Computed values

compound	space group	method	result
Ga2PBr	P-6m2, #187	rev-vdW-DF2	conventional cell volume 237.2 Å³; number of atoms in the cell 8; volume per atom 29.65 Å³
Cu2GaAlTe4	I-4, #82	MS-B86bl	conventional cell volume 439.5 Å³; number of formula units Z 2